Compound, Symmetry, Theory, Result
Ca1 In1 Zn1, Pnma, r2SCAN+rVV10, volume of the unit cell 279.1 Å³; number of atoms in the cell 12
F48 Ge1 Mn23, P1, r2SCAN+U, unit cell volume 935.3 Å³; number of formula units Z 1
Cr3 F7, P-1, r2SCAN+U, volume of the unit cell 271.6 Å³; number of atoms in the cell 20; volume per atom 13.58 Å³
Co2 Fe3 Ni1, Cmmm, PET-OMat-S (machine-learned potential), volume of the conventional unit cell 137.4 Å³; number of atoms in the cell 12
Ag1 Al3 Sc4, I4/mmm, HISS, cell volume 313.6 Å³; number of formula units Z 2; volume per atom 19.60 Å³
cubic PbTiO3, -, r2SCAN meta-GGA, unit cell volume (Z = 1) 60.95 Å³
C1 Hf1 N1 Ti1, R3m, r2SCAN meta-GGA, "unit cell volume (hexagonal axes, Z = 3) 131.5 Å³; volume per atom 10.96 Å³"
Ge2 Si1 Sn1, Cm, GFN1-xTB (tight binding), volume of the unit cell 608.5 Å³; number of formula units Z 6
Fe13 Zn3, Amm2, r2SCAN meta-GGA, volume of the conventional unit cell (Z = 2) 385.3 Å³
Bi1 Cu1 Li3 O5, P-1, r2SCAN meta-GGA, volume of the conventional unit cell 201.0 Å³; number of atoms in the cell 20; volume per atom 10.05 Å³
Ge1 Ni1 Si1 V1, Pm, DFT (PBEsol), conventional cell volume (Z = 2) 107.8 Å³
O2 Sn1, P1, rigid-ion Morse (force field), conventional cell volume 383.3 Å³; number of atoms in the cell 12
In1 Lu4 Te3, P2/c, DFT (PBEsol), conventional cell volume 429.9 Å³; number of formula units Z 2; volume per atom 26.87 Å³
Mo2Ru2CAs3, P3m1, r2SCAN meta-GGA, unit cell volume (Z = 1) 113.6 Å³
Li1 O8 Tc2 Tl1, C2/m, r2SCAN meta-GGA, unit-cell volume 400.6 Å³; number of atoms in the cell 24; volume per atom 16.69 Å³
B4 Fe3, Immm, r2SCAN meta-GGA, conventional cell volume (14 atoms) 108.4 Å³; volume per atom 7.740 Å³
rock-salt SnP, Fm-3m, r2SCAN meta-GGA, unit cell volume (Z = 4) 171.0 Å³
Ga3 Ir1 Se3, Pmn21, r2SCAN+rVV10, unit cell volume (Z = 2) 285.9 Å³
Be1 Mg5 Ni1 S8, Immm, PBE0, unit cell volume 519.9 Å³; number of atoms in the cell 30
Pt4Hg, R-3m, OFR2, "cell volume (hexagonal axes, Z = 3) 240.1 Å³"
Cu1 Pd1, P-6m2, vdW-DF2, cell volume V 30.66 Å³; number of atoms in the cell 2
ordered Sn0.5Ge0.5S, P4/mmm, DFT (PBE), conventional cell volume (4 atoms) 91.74 Å³
Hf1 Sb2, P4/nmm, MS1, conventional cell volume 142.0 Å³; number of formula units Z 2; volume per atom 23.67 Å³
Fe3 In1, Pm-3m, PET-OMat-S (machine-learned potential), unit cell volume 55.40 Å³; number of formula units Z 1